[DFT-r2SCAN] Cu5Al (P-62m): bulk modulus B0 = 155 GPa
[mBEEF] HfTeH2 (R3m): hole effective mass mh* harmonically averaged over directions = 0.282 mₑ
[r²SCAN with HSE06 band edges] K2NiF4-type dicalcium silicate (I4/mmm), Fe substitutional on Ca: (2+/+) CTL above the VBM = 0.60 eV, (2+/+) CTL below the CBM = 5.53 eV, (+/0) CTL above the VBM = 2.40 eV, (+/0) CTL below the CBM = 3.73 eV, (0/-) CTL above the VBM = 4.40 eV, (0/-) CTL below the CBM = 1.72 eV
[r²SCAN shifted to the HSE06 gap] YWN3 (Cmcm): refractive index na at 589 nm = 2.98, refractive index nb at 589 nm = 2.70, refractive index n in the crystallographic c direction at λ = 589 nm = 2.99